Calculated properties

compound; space group; theory; volume of the unit cell (Z = 2) [Å³]; volume per atom [Å³]
LaLuSe2F2; Amm2; PET-MAD-S 1.6 (machine-learned potential); 284.4; 23.70